First-principles data

Hf5W4 in I4/mmm by r2SCAN meta-GGA -> volume of the unit cell 341.6 Å³, number of formula units Z 2
TmMn₆S₈ in P1 by DFT (PBE) -> unit cell volume (15 atoms) 236.7 Å³
YFe₂GeSi in I4mm by MACE-MPA-0 (machine-learned potential) -> volume of the conventional unit cell 154.4 Å³, number of atoms in the cell 10
ZnAlInS₂Te₂ in C2 by DFT (PBEsol) -> unit cell volume (Z = 2) 373.7 Å³
Hf₅ZrC₂P₂ in Amm2 by DFT (PBEsol) -> unit-cell volume 312.5 Å³, number of atoms in the cell 20, volume per atom 15.62 Å³
NaNbSe₂ in P6₃/mmc by DFT (PBEsol) -> unit cell volume 159.4 Å³, number of atoms in the cell 8
V5Ru in Cmmm by PET-OMAD-S (machine-learned potential) -> volume of the unit cell 154.8 Å³, number of formula units Z 2, volume per atom 12.90 Å³
Pd6Sn2Si in P-62m by DFT (PBEsol) -> unit cell volume (Z = 1) 141.8 Å³